Computed values

- W2RbOF5 [F222]: r2SCAN+rVV10 volume of the conventional unit cell 1038 Å³, number of atoms in the cell 72, volume per atom 14.42 Å³
- AlNiSr2 [R3m]: HSE06 unit cell volume (hexagonal axes) 392.0 Å³, number of formula units Z 3, volume per atom 32.66 Å³
- LaScZn4 [P6/mmm]: r2SCAN cell volume V 120.9 Å³, number of atoms in the cell 6, volume per atom 20.15 Å³
- Ta2ZrC2 [Immm]: HISS cell volume V 137.4 Å³, number of atoms in the cell 10
- TlNbI3Br2Cl [Cc]: r2SCAN+rVV10 cell volume V 1128 Å³, number of atoms in the cell 32, volume per atom 35.26 Å³
- Au4Ta [I4/mmm]: PBEsol cell volume (Z = 2) 170.0 Å³
- CoHf2Si2 [C2/m]: PET-OMat-S (machine-learned potential) unit cell volume (Z = 4) 311.4 Å³
- Ga2In3As5 [Cm]: PET-OMAD-S (machine-learned potential) unit cell volume 518.6 Å³, number of formula units Z 2, volume per atom 25.93 Å³
- Mo2SSe3 [P3m1]: LDA cell volume V 112.0 Å³, number of formula units Z 1
- Al3Pt2Rh [P4/mmm]: HSE12 volume of the unit cell (Z = 1) 83.37 Å³
- SnSrAg2S4 [C2/m]: PBEsol volume of the conventional unit cell 328.5 Å³, number of atoms in the cell 16
- Co7Mo3Ti3 [R3m]: EAM (force field) volume of the conventional unit cell (hexagonal axes) 536.6 Å³, number of formula units Z 3
- Al2CaC2 [P-3m1]: r2SCAN unit cell volume (5 atoms) 64.80 Å³
- Ba2ScNbS6 [Fm-3m]: PBEsol conventional cell volume (40 atoms) 935.2 Å³
- tetragonal SnP: r2SCAN+rVV10 volume of the conventional unit cell 88.28 Å³, number of formula units Z 2
- Zn2BeS3 [P3m1]: MACE-MPA-0 (machine-learned potential) volume of the unit cell 109.7 Å³, number of atoms in the cell 6